Compound  Symmetry  Method  Result
NiP₂Se₆  No. 5  r2SCAN+rVV10  single-layer thickness (outermost atoms, center to center) 3.20 Å; lattice strain on going from bulk to free-standing monolayer 0.0 %; interlayer d-spacing of the bulk 6.57 Å; shortest distance between atoms in adjacent layers 3.84 Å
1L-TeO₂/1L-In2Se3-oct  -  r2SCAN+rVV10 with HSE06 band edges  CBO (TeO₂ relative to In₂Se₃-oct) 2.45 eV
InSe₂Ta  No. 187  DFT-r2SCAN  5s-projected local density of states at the Fermi level per eV per indium atom 0.11; 5p-projected local density of states at the Fermi level per eV per indium atom 0.58; 5d-projected local density of states at the Fermi level per eV per tantalum atom 0.89; 4p-projected local density of states at the Fermi level per eV per selenium atom 0.14
Ba₄Bi₂O  No. 139  AFQMC on cohesion (against r2SCAN+rVV10)  ΔE_coh (AFQMC − DFT) -0.29 eV atom⁻¹
Au₃MgZn₄  No. 71  DFT-r2SCAN  DOS at the Fermi level 0.23 per eV per atom
Ag₂BInO₄  No. 82  DFT-r2SCAN  ΔEf -1.32 eV atom⁻¹
O₅Sc₂V  No. 33  r2SCAN+U  electron effective mass mn* (density of states) 4.3 m_0; conduction-band effective DOS at 300 K 2.2e+20 per cm³; E(next same-spin CB) − E(lowest CB) 0.00 eV; ΔE from CBM to opposite-spin CBM 0.81 eV; hole effective mass 11 m_0; hole DOS mass mdh 9.6 m_0
Mn₃NiO₈Zn₂  No. 12  r2SCAN+U  bulk-to-shear modulus ratio 2.65; longitudinal sound velocity vL 7.04 km/s; S-wave velocity VS 3.53 km/s; vm 3.96 km/s; Debye temperature (ΘD) 539 K; κph,min 1.6 W/m-K